DFT results

When cubic magnesium mercury telluride MgHg3Te4 (#215) is calculated with r2SCAN meta-GGA, the lowest optical phonon at the zone centre (negative if imaginary) is 14.92 cm⁻¹, the mean linear thermal expansion coefficient at 300 K is 6.220 10⁻⁶/K, the mean Grüneisen parameter at 300 K is 0.640, the heat capacity at constant pressure at 300 K is 194.80 J/(mol K) and the entropy at 298.15 K is 401.12 J/(mol K).
We ran PET-OMAD-S (machine-learned potential) on tetragonal Sc2AsSe (#123) and found that its lowest optical phonon at the zone centre (negative if imaginary) is 94.84 cm⁻¹, its mean linear thermal expansion coefficient at 300 K is 10.57 10⁻⁶/K, its thermal expansion coefficient across the c axis at 300 K is 10.87 10⁻⁶/K, its thermal expansion coefficient along the c axis at 300 K is 9.979 10⁻⁶/K, its mean Grüneisen parameter at 300 K is 1.482 and its heat capacity at constant pressure at 300 K is 94.60 J/(mol K).